Computed values

Task: estimate the r²SCAN result for ZrSi<sub>3</sub> (P4/mmm, #123).
Answer: total spin moment 0.00 μB per formula unit

Task: estimate the r²SCAN result for BaCe2MnN4 (Cmcm).
Answer: magnetic moment 0.00 μB per formula unit

Task: estimate the r²SCAN result for Hf<sub>7</sub>TiO<sub>16</sub> (P-1, #2).
Answer: total spin moment 0.00 μB/formula unit

Q: What does PBEsol give for SrRu<sub>2</sub>Sb<sub>2</sub> (I4/mmm, #139)?
A: The total spin moment per formula unit is 0.00 μB.

Q: What does r²SCAN give for K<sub>2</sub>NbO<sub>3</sub>(OH) (P2/c, #13)?
A: The magnetic moment is 0.00 μB per formula unit.

Q: What does r²SCAN give for Yb<sub>2</sub>AsI (P6<sub>3</sub>/mmc, #194)?
A: The net magnetic moment is 0.00 μB per formula unit.

Q: What does HSE06 give for BeSiO3 (Ibam)?
A: The magnetic moment is 0.00 μB/formula unit.

Q: What does r²SCAN give for SrMg<sub>2</sub>CrH<sub>8</sub> (P-3m1, #164)?
A: The total magnetic moment is 2.00 μB/formula unit.

Task: estimate the PBE+U result for Gd4Os7Ge6 (Im-3m) (remark: another spin order may be lower).
Answer: magnetic moment 27.0 μB/formula unit

Q: What does PBEsol give for MnFeIr<sub>6</sub>Al<sub>4</sub> (C2/m, #12) (remark: another spin order may be lower)?
A: The total magnetic moment is 8.73 μB per formula unit.

Q: What does PBE give for Rb2YIO6 (Fm-3m)?
A: The net magnetic moment is 0.00 μB/formula unit.

Task: estimate the r2SCAN+rVV10 result for pyrite-type PbO<sub>2</sub> (Pa-3, #205).
Answer: total spin moment 0.00 μB per formula unit